{"compound": "BrCl5Cs2Sn", "space_group": "No. 107", "method": "DFT (r2SCAN)", "cell volume V [Å³]": 589.6, "number of atoms in the cell": 18}
{"compound": "AlBaGe2In", "space_group": "No. 156", "method": "HISS", "cell volume V (Z = 1) [Å³]": 132.7}
{"compound": "calcite-type scandium orthoborate", "space_group": "No. 167", "method": "DFT (r2SCAN)", "cell volume V (hexagonal axes, 30 atoms) [Å³]": 302.5, "volume per atom [Å³]": 10.08}
{"compound": "TaMoIr2", "space_group": "Pmmm", "method": "MACE-MPA-0 (machine-learned potential)", "cell volume V (4 atoms) [Å³]": 62.49, "volume per atom [Å³]": 15.62}
{"compound": "F4O5Pb3Ti2", "space_group": "No. 139", "method": "DFT (r2SCAN)", "cell volume V (Z = 2) [Å³]": 359.9, "volume per atom [Å³]": 12.86}
{"compound": "Te4VZr", "space_group": "No. 2", "method": "r2SCAN+rVV10", "cell volume V [Å³]": 351.7, "number of formula units Z": 2, "volume per atom [Å³]": 29.31}
{"compound": "AlPtTi", "space_group": "No. 194", "method": "DFT (r2SCAN)", "cell volume V (6 atoms) [Å³]": 91.44}
{"compound": "Mg5SeZn", "space_group": "No. 123", "method": "hybrid DFT (HSE06)", "cell volume V [Å³]": 156.3, "number of atoms in the cell": 7}
{"compound": "CSnY3", "space_group": "No. 221", "method": "DFT (r2SCAN)", "cell volume V [Å³]": 116.7, "number of atoms in the cell": 5, "volume per atom [Å³]": 23.34}
{"compound": "cubic antiperovskite NNi3Zn", "method": "PET-OMat-S (machine-learned potential)", "cell volume V (5 atoms) [Å³]": 53.00}
{"compound": "Br6CaCs2Tl", "space_group": "No. 225", "method": "r2SCAN+rVV10", "cell volume V (40 atoms) [Å³]": 1502, "volume per atom [Å³]": 37.54}
{"compound": "Al3CoNi2Zr3", "space_group": "No. 189", "method": "DFT (r2SCAN)", "cell volume V [Å³]": 141.9, "number of atoms in the cell": 9}
{"compound": "Li2AcBSe3S", "space_group": "Cm", "method": "DFT (PBEsol)", "cell volume V (Z = 2) [Å³]": 326.8}
{"compound": "Ge6MoZr2", "space_group": "No. 21", "method": "DFT (PBEsol)", "cell volume V (18 atoms) [Å³]": 299.1}
{"compound": "Ag15Li5Po3", "space_group": "No. 147", "method": "DFT (r2SCAN)", "cell volume V (Z = 2) [Å³]": 972.0}
{"compound": "C5Hf4Ti", "space_group": "No. 166", "method": "DFT (PBE)", "cell volume V (hexagonal axes, 30 atoms) [Å³]": 362.8}
{"compound": "As3Ca2Mg2PSr2", "space_group": "No. 8", "method": "hybrid DFT (HSE06)", "cell volume V (20 atoms) [Å³]": 523.4}
{"compound": "Ge3N8SiSn2", "space_group": "No. 6", "method": "PET-OMat-S (machine-learned potential)", "cell volume V [Å³]": 191.9, "number of formula units Z": 1, "volume per atom [Å³]": 13.71}
{"compound": "CeMnO6Pb2", "space_group": "No. 12", "method": "r2SCAN+U", "cell volume V (20 atoms) [Å³]": 274.4}
{"compound": "B4Co4La", "space_group": "No. 86", "method": "DFT (r2SCAN)", "cell volume V [Å³]": 189.4, "number of formula units Z": 2}
{"compound": "CaSb2Te4", "space_group": "R-3m", "method": "DFT (r2SCAN)", "cell volume V (hexagonal axes) [Å³]": 715.3, "number of atoms in the cell": 21, "volume per atom [Å³]": 34.06}
{"compound": "Ca3Pt6ScY2", "space_group": "No. 5", "method": "SevenNet-l3i5 (machine-learned potential)", "cell volume V (24 atoms) [Å³]": 530.1}
{"compound": "AlGe3La9S21", "space_group": "No. 146", "method": "DFT (r2SCAN)", "cell volume V (hexagonal axes, Z = 6) [Å³]": 4890}
{"compound": "WCo3Ni4", "space_group": "I4/mmm", "method": "EAM (force field)", "cell volume V [Å³]": 183.3, "number of formula units Z": 2}
{"compound": "MgO6TeTi", "space_group": "No. 102", "method": "PBE0", "cell volume V [Å³]": 192.8, "number of atoms in the cell": 18}
{"compound": "AuAgCu2", "space_group": "P4/mmm", "method": "DFT (PBEsol)", "cell volume V (4 atoms) [Å³]": 56.45}
{"compound": "WHfTe4", "space_group": "P3m1", "method": "rev-vdW-DF2", "cell volume V (6 atoms) [Å³]": 166.6}
{"compound": "CaFeO5Ta", "space_group": "No. 15", "method": "r2SCAN+U", "cell volume V (32 atoms) [Å³]": 423.4}
{"compound": "BaCu3Ga2", "space_group": "Cmmm", "method": "DFT (r2SCAN)", "cell volume V [Å³]": 218.0, "number of formula units Z": 2, "volume per atom [Å³]": 18.17}
{"compound": "Al3CaGe", "space_group": "No. 107", "method": "DFT (r2SCAN)", "cell volume V [Å³]": 204.5, "number of atoms in the cell": 10, "volume per atom [Å³]": 20.45}
{"compound": "As2O2Se3Sr2", "space_group": "No. 12", "method": "MACE-MPA-0 (machine-learned potential)", "cell volume V [Å³]": 414.3, "number of atoms in the cell": 18}
{"compound": "Al2Ga2PSb3", "space_group": "No. 6", "method": "DFT-LDA", "cell volume V [Å³]": 418.4, "number of formula units Z": 2}